First-principles data

Calculations on Rb2AgBi (space group Cmcm) (element: Rb) with r2SCAN, harmonic, at constant volume yield a harmonic vibrational heat capacity at 298 K calculated with r2SCAN of 98.8 J/(mol K).

Calculations on ZnSrPH (space group P4/nmm) with r2SCAN, harmonic, at constant volume yield a harmonic vibrational heat capacity at 298 K calculated with r2SCAN of 76.8 J/(mol K).

With r2SCAN, harmonic, at constant volume, we obtain for BeSm2SrO5 (space group P222_1) a harmonic vibrational heat capacity at 298 K calculated with r2SCAN of 175.5 J/(mol K).

Calculations on PaAl4 (space group I4/mmm) with r2SCAN, harmonic, at constant volume yield a harmonic vibrational heat capacity at 298 K calculated with r2SCAN of 111.0 J/(mol K).

Calculations on Pb2K2Ge2O9 (space group Cmcm) with r2SCAN, harmonic, at constant volume yield a harmonic vibrational heat capacity at 298 K calculated with r2SCAN of 296 J/(mol K).

Calculations on OsSbS (space group P2_1/c) (element: Sb) with r2SCAN, harmonic, at constant volume yield a harmonic vibrational heat capacity at 298 K calculated with r2SCAN of 66.9 J/(mol K).

Calculations on WSr3O4F4 (space group P-43m) with r2SCAN, harmonic, at constant volume yield a harmonic vibrational heat capacity at 298 K calculated with r2SCAN of 248 J/(mol K).

With r2SCAN, harmonic, at constant volume, we obtain for RuRhSb2 (space group P21/c) (element: Sb) a harmonic vibrational heat capacity at 298 K calculated with r2SCAN of 94.8 J/(mol K).

With r2SCAN, harmonic, at constant volume, we obtain for IrHfGe (space group Pnma) (element: Ge) a harmonic vibrational heat capacity at 298 K calculated with r2SCAN of 71.1 J/(mol K).

With r2SCAN, harmonic, at constant volume, we obtain for Ba3Lu2O6 (space group R-3c) (element: Lu) a harmonic vibrational heat capacity at 298 K calculated with r2SCAN of 240 J/(mol K).